Calculated properties

| formula | symmetry | case | functional | remark | result |
|---|---|---|---|---|---|
| K2Zr(BO3)2 | #166 | beryllium-on-boron substitution, in the growth environment that most promotes this defect | r2SCAN with HSE06 band edges | further charges may be stable | formation energy with Fermi level at valence band top (charge +1) 2.31 eV; formation energy with Fermi level at valence band top (charge 0) 1.35 eV; formation energy with Fermi level at valence band top (charge -1) 2.41 eV |
| Al2AsP | #115 | aluminum vacancy, in the growth environment that most promotes this defect | r2SCAN with HSE06 band edges | further charges may be stable | formation energy with Fermi level at valence band top (charge +3) 1.51 eV; formation energy with Fermi level at valence band top (charge +2) 2.16 eV; formation energy with Fermi level at valence band top (charge +1) 2.67 eV; formation energy with Fermi level at valence band top (charge 0) 3.62 eV; formation energy with Fermi level at valence band top (charge -1) 4.53 eV; formation energy with Fermi level at valence band top (charge -2) 5.67 eV |
| In2Ti2O7 | #12 | aluminum-on-titanium substitution, in the growth environment that most promotes this defect | r2SCAN with HSE06 band edges | - | formation energy with Fermi level at valence band top (charge -1) 2.95 eV |
| wolframite-type MgWO4 | - | hydrogen at an interstitial site, in the growth environment that most promotes this defect | r2SCAN with HSE06 band edges | further charges may be stable | formation energy with Fermi level at valence band top (charge +1) -2.57 eV; formation energy with Fermi level at valence band top (charge 0) 1.22 eV; formation energy with Fermi level at valence band top (charge -1) 6.76 eV |
| HgRh2Se4 | #227 | nickel-on-rhodium substitution, in the growth environment that most promotes this defect | r2SCAN with HSE06 band edges | - | formation energy with Fermi level at valence band top (charge -1) 0.88 eV |
| rutile SnO2 | - | carbon-on-tin substitution, in the growth environment that most promotes this defect | r2SCAN with HSE06 band edges | further charges may be stable | formation energy with Fermi level at valence band top (charge +1) 3.13 eV; formation energy with Fermi level at valence band top (charge 0) 4.41 eV |
| Ca5Ga2As6 | #55 | silicon-on-arsenic substitution, 4h position, fractional coordinates 0.02, 0.41, 0.5, optimal growth conditions for forming this defect | r2SCAN with HSE06 band edges | further charges may be stable | formation energy with Fermi level at valence band top (charge +1) 0.98 eV; formation energy with Fermi level at valence band top (charge 0) 0.97 eV; formation energy with Fermi level at valence band top (charge -1) 1.44 eV |
| Sc6WO12 | #148 | native oxygen interstitial, in the growth environment that most promotes this defect | r2SCAN with HSE06 band edges | - | formation energy with Fermi level at valence band top (charge +2) 1.07 eV; formation energy with Fermi level at valence band top (charge +1) 1.60 eV; formation energy with Fermi level at valence band top (charge 0) 2.72 eV; formation energy with Fermi level at valence band top (charge -1) 5.44 eV; formation energy with Fermi level at valence band top (charge -2) 6.69 eV |
| trigonal Mg3Bi2 | - | native bismuth interstitial, in the growth environment that most promotes this defect | r2SCAN+rVV10 with HSE06 band edges | - | formation energy with Fermi level at valence band top (charge 0) 1.73 eV; formation energy with Fermi level at valence band top (charge -1) 1.73 eV |
| CaCuP | #194 | hydrogen at an interstitial site, in the growth environment that most promotes this defect | r2SCAN with HSE06 band edges | - | formation energy with Fermi level at valence band top (charge 0) 0.92 eV; formation energy with Fermi level at valence band top (charge -1) 0.93 eV |
| chalcopyrite AgAlS2 | - | aluminum vacancy, in the growth environment that most promotes this defect | r2SCAN with HSE06 band edges | - | formation energy with Fermi level at valence band top (charge +3) 1.69 eV; formation energy with Fermi level at valence band top (charge +1) 1.85 eV; formation energy with Fermi level at valence band top (charge 0) 2.67 eV; formation energy with Fermi level at valence band top (charge -2) 5.51 eV; formation energy with Fermi level at valence band top (charge -3) 7.64 eV |
| FeAl3 | P42/mnm | Fe vacancy, in the growth that favours it most | r2SCAN with HSE06 band edges | - | formation energy with Fermi level at valence band top (charge +2) 2.34 eV; formation energy with Fermi level at valence band top (charge 0) 1.95 eV; formation energy with Fermi level at valence band top (charge -1) 2.30 eV; formation energy with Fermi level at valence band top (charge -2) 3.14 eV; formation energy with Fermi level at valence band top (charge -3) 4.16 eV; formation energy with Fermi level at valence band top (charge -4) 5.17 eV |
| Ca3Al2O6 | #139 | antisite calcium on the aluminum sublattice, in the growth environment that most promotes this defect | r2SCAN with HSE06 band edges | further charges may be stable | formation energy with Fermi level at valence band top (charge 0) 2.94 eV; formation energy with Fermi level at valence band top (charge -1) 3.75 eV |
| ZnTa2O6 | Pbcn | O vacancy, site 8d at 0.22 0.46 0.57, in the growth that favours it most | r2SCAN with HSE06 band edges | further charges may be stable | formation energy with Fermi level at valence band top (charge +2) -5.21 eV; formation energy with Fermi level at valence band top (charge 0) 1.86 eV |
| SnS2 | #166 | antisite tin on the sulfur sublattice, Wyckoff 6c, x = 0, y = 0, z = 0.36, in the chemical potential limit that most favors the defect | r2SCAN+rVV10 with HSE06 band edges | further charges may be stable | formation energy with Fermi level at valence band top (charge +4) -5.30 eV; formation energy with Fermi level at valence band top (charge +3) -3.08 eV; formation energy with Fermi level at valence band top (charge +2) -1.35 eV; formation energy with Fermi level at valence band top (charge +1) 0.53 eV; formation energy with Fermi level at valence band top (charge 0) 2.27 eV; formation energy with Fermi level at valence band top (charge -2) 6.62 eV |
| cubic BaSnO3 | #221 | hydrogen at an interstitial site, in the growth environment that most promotes this defect | r2SCAN with HSE06 band edges | - | formation energy with Fermi level at valence band top (charge +1) -1.33 eV |
| YSbS3 | #11 | antisite antimony on the yttrium sublattice, in the growth environment that most promotes this defect | r2SCAN+rVV10 with HSE06 band edges | further charges may be stable | formation energy with Fermi level at valence band top (charge 0) 0.16 eV |
| InGa3N4 | #215 | hydrogen at an interstitial site, in the growth environment that most promotes this defect | r2SCAN with HSE06 band edges | - | formation energy with Fermi level at valence band top (charge +1) -0.30 eV; formation energy with Fermi level at valence band top (charge 0) 1.83 eV |
| SrTiSiO5 | #15 | lanthanum-on-strontium substitution, in the growth environment that most promotes this defect | r2SCAN with HSE06 band edges | further charges may be stable | formation energy with Fermi level at valence band top (charge +1) -4.07 eV |
| Li4Ca2MgSi2N6 | C2/m | Li vacancy, in the growth that favours it most | r2SCAN with HSE06 band edges | further charges may be stable | formation energy with Fermi level at valence band top (charge 0) 2.02 eV; formation energy with Fermi level at valence band top (charge -1) 2.78 eV |
| ScAl7N8 | Cm | C on N's site, site 4b at 0.03 0.26 0.18, in the growth that favours it most | r2SCAN with HSE06 band edges | further charges may be stable | formation energy with Fermi level at valence band top (charge +3) -0.62 eV; formation energy with Fermi level at valence band top (charge +2) 0.25 eV; formation energy with Fermi level at valence band top (charge +1) 1.03 eV; formation energy with Fermi level at valence band top (charge 0) 1.87 eV; formation energy with Fermi level at valence band top (charge -1) 4.50 eV |
| Tb2SiCl2 | #164 | oxygen-on-chlorine substitution, in the growth environment that most promotes this defect | r2SCAN+rVV10 with HSE06 band edges | - | formation energy with Fermi level at valence band top (charge 0) 2.26 eV; formation energy with Fermi level at valence band top (charge -1) 2.29 eV |
| FeSbSe | #14 | antimony vacancy, in the growth environment that most promotes this defect | r2SCAN with HSE06 band edges | further charges may be stable | formation energy with Fermi level at valence band top (charge +2) 0.48 eV; formation energy with Fermi level at valence band top (charge 0) 1.78 eV; formation energy with Fermi level at valence band top (charge -1) 2.62 eV; formation energy with Fermi level at valence band top (charge -2) 3.33 eV; formation energy with Fermi level at valence band top (charge -3) 4.58 eV |
| Y3ONS2 | #12 | carbon-on-nitrogen substitution, in the growth environment that most promotes this defect | r2SCAN with HSE06 band edges | - | formation energy with Fermi level at valence band top (charge +3) 0.05 eV; formation energy with Fermi level at valence band top (charge +2) 0.42 eV; formation energy with Fermi level at valence band top (charge +1) 1.13 eV; formation energy with Fermi level at valence band top (charge 0) 2.27 eV; formation energy with Fermi level at valence band top (charge -1) 4.12 eV |
| Sr6ScAl(BO3)6 | #148 | magnesium-on-scandium substitution, in the growth environment that most promotes this defect | r2SCAN with HSE06 band edges | further charges may be stable | formation energy with Fermi level at valence band top (charge +1) 1.03 eV; formation energy with Fermi level at valence band top (charge 0) 0.71 eV; formation energy with Fermi level at valence band top (charge -1) 2.25 eV |
| Sr4Hf3SnO12 | #2 | tin vacancy, in the growth environment that most promotes this defect | r2SCAN with HSE06 band edges | - | formation energy with Fermi level at valence band top (charge -4) 13.58 eV |
| CdZn4O5 | I-4m2 | Dy on Cd's site, in the growth that favours it most | r2SCAN with HSE06 band edges | - | formation energy with Fermi level at valence band top (charge +1) -1.31 eV; formation energy with Fermi level at valence band top (charge 0) 0.55 eV |
| RbLuO2 | R-3m | interstitial H, in the growth that favours it most | r2SCAN with HSE06 band edges | - | formation energy with Fermi level at valence band top (charge +1) -1.17 eV; formation energy with Fermi level at valence band top (charge -1) 5.74 eV |
| InAl3Sb4 | P-43m | In on Al's site, in the growth that favours it most | r2SCAN+rVV10 with HSE06 band edges | - | formation energy with Fermi level at valence band top (charge 0) -0.01 eV |
| CaAl2Te4 | #125 | manganese-on-aluminum substitution, Wyckoff 2c, x = 0.75, y = 0.25, z = 0, in the chemical potential limit that most favors the defect | r2SCAN+rVV10 with HSE06 band edges | - | formation energy with Fermi level at valence band top (charge -1) 1.42 eV |
| geikielite (MgTiO3) | #148 | titanium vacancy, in the growth environment that most promotes this defect | r2SCAN with HSE06 band edges | - | formation energy with Fermi level at valence band top (charge -3) 13.26 eV; formation energy with Fermi level at valence band top (charge -4) 16.00 eV |
| Ag2InAlTe4 | I-4 | Ag on In's site, in the growth that favours it most | r2SCAN+rVV10 with HSE06 band edges | further charges may be stable | formation energy with Fermi level at valence band top (charge -1) 1.33 eV; formation energy with Fermi level at valence band top (charge -2) 2.22 eV |